Simulation summary

MgPd2Cd intermetallic (Fm-3m, No. 225) was studied in LDA, where its conventional cell volume equals 248.1 Å³ and its number of formula units Z equals 4.

Cu2Al3 (P-3m1) was studied in vdW-DF-cx, where its conventional cell volume (5 atoms) equals 74.57 Å³.

Within r²SCAN, CeSbN (P4/nmm) is found to have a conventional cell volume of 133.9 Å³ and a number of formula units Z of 2.

Within r2SCAN+rVV10, Os3O8Br2 (I4/mmm) is found to have a conventional cell volume of 413.7 Å³, a number of formula units Z of 2 and a volume per atom of 15.91 Å³.

zirconium niobium phosphide (ZrNbP) (I4/mmm, No. 139) was studied in optB88-vdW, where its conventional cell volume (12 atoms) equals 208.7 Å³ and its volume per atom equals 17.40 Å³.

Within PET-OMat-S (machine-learned potential), PbS2 (P4/nmm) is found to have a conventional cell volume of 137.2 Å³ and a number of atoms in the cell of 6.

Within rMS-RPBEl, PtF3 (R-3c) (remark: doubtful: it relaxed to a cell whose proportions differ from the given one's by over 8%) is found to have a conventional cell volume (hexagonal axes, 24 atoms) of 369.3 Å³.

AuP2SbSe6 (C2) was studied in MACE-MPA-0+D3(BJ) (machine-learned potential), where its conventional cell volume equals 512.5 Å³ and its number of atoms in the cell equals 20.

calcium tin fluoride (CaSnF6) (Fm-3m, No. 225) was studied in r2SCAN-L, where its conventional cell volume equals 600.0 Å³ and its number of atoms in the cell equals 32.

CaZnAl2 intermetallic (R-3m, No. 166) was studied in LDA, where its conventional cell volume (hexagonal axes, 12 atoms) equals 244.3 Å³.

niobium iridium palladium silicide (Nb2IrPdSi2) (Pmc21, No. 26) was studied in r²SCAN, where its conventional cell volume equals 178.9 Å³ and its number of atoms in the cell equals 12.

wurtzite indium antimonide was studied in SevenNet-0 (machine-learned potential), where its conventional cell volume equals 146.2 Å³ and its number of atoms in the cell equals 4.